DFT results

formula  symmetry  method  wavelength at the reflectance minimum [nm]  reflectance at the dip [%]
Ni1 Se4 Ta2 Te1  No. 63  r2SCAN+rVV10  390  28
Cu3 Mn1 O6  No. 65  r2SCAN+U  630  37
Cs2 I6 In1 Sb1  No. 148  r2SCAN+rVV10  500  10
Ga2 Pd3 Sr2  No. 12  r²SCAN  420  39
Ag1 Au4 Sc1  No. 12  r²SCAN  440  39
SrPtZn  Pnma  r²SCAN  420  44
Ca3 Ga1 Zn2  No. 123  r²SCAN  600  53
Ga1 Ti1 Zn2  No. 123  r²SCAN  400  37
B2 YAu  No. 221  r²SCAN  430  29
La1 Pt4 Zn1  No. 187  r²SCAN  450  47
Cr1 Pt1 Rh1 V1  No. 119  r²SCAN  720  58
Ca1 Ga1 La1  No. 63  r²SCAN  550  50
Al1 Sr2 Zn3  No. 69  r²SCAN  430  26
Au8 Zr1  No. 139  r²SCAN  530  38
C2 Ga1 Ge1 Mo4  No. 187  r²SCAN  490  44
Ir2 Sc1 Zr3  No. 26  r²SCAN  490  43
Mg2ZrRh  P4mm  r²SCAN  540  42
ordered Hf0.5Ti2.5Mn2  No. 123  r²SCAN  560  47
In1 Ir1 Mg1  No. 47  r²SCAN  420  27
Y6PtTe5  C2/m  r2SCAN+rVV10  490  25
Cu2 Pd1 Rh1 Sc4  No. 166  r²SCAN  440  26
Ba1 Ge3 Zn4  No. 123  r²SCAN  600  52
Co1 Ir1 Rh1  No. 156  r²SCAN  390  68
TiNiRhIn  I-4m2  r²SCAN  480  49
Ni1 Sb1 Zr1  No. 187  r²SCAN  440  41
Sc1 Ti1 Zn2  No. 123  r²SCAN  670  49
Au2 Zn3 Zr1  No. 191  r²SCAN  450  42
Au1 Ga2 Mg2  No. 12  r²SCAN  630  64
P3 Sc4  No. 220  r²SCAN  500  32
Ge2 Pd1 Ru1 Y1  No. 119  r²SCAN  430  38
Mg1 S8 Y6  No. 225  r²SCAN  460  4
Ca2 Ga2 Ru1  No. 71  r²SCAN  470  49